| Formula | Space group | System | Theory | Result |
|---|---|---|---|---|
| B-Nb2O5 | C2/c | Si on Nb's site | r²SCAN with HSE06 band edges | zero phonon line (electron capture at charge 0) 2.82 eV; relaxation energy (electron capture at charge 0) 0.85 eV; mean phonon energy (electron capture at charge 0) 63 meV; emission peak if radiative (electron capture at charge 0) 1.97 eV |
| Sr₂MnAsO₆ | No. 87 | - | r²SCAN+U | rms displacement along one axis at 0 K (Sr) 0.039 Å; rms displacement along one axis at 0 K (Mn) 0.037 Å; rms displacement along one axis at 0 K (As) 0.031 Å; rms displacement along one axis at 0 K (O) 0.057 Å |
| Sn4C2TeSe | P-6m2 | - | PET-OMAD-S (machine-learned potential) | volume 19.8 Å³/atom |
| LiEuAs | Pnma | 151Eu Mössbauer spectrum | r2SCAN meta-GGA | isomer shift against EuF3 (Eu) -10.0 mm/s; quadrupole coupling (Eu) 7.79 mm/s; field gradient Vzz (Eu) 6.20 ×10²¹ V/m²; field gradient's asymmetry (Eu) 0.10 |
| Sc₇In | No. 225 | - | r2SCAN meta-GGA | shear modulus 34.1 GPa; Young's modulus 85.6 GPa; Poisson ratio 0.25; density 3.68 g/cm³; hydrostatic bulk modulus 57.9 GPa; universal anisotropy index 1.6 |
| NaBaCoH₆ | No. 216 | - | vdW-DF2 | mean electron effective mass 0.98 m_e |
| Ni₂₁Zn₂B₆ | No. 225 | - | r2SCAN meta-GGA | log moment slope with log volume 4.50; hydrostatic bulk modulus 235 GPa |
| NaYIn2Cl6 | R3 | - | r2SCAN meta-GGA | formation energy -1.87 eV/atom |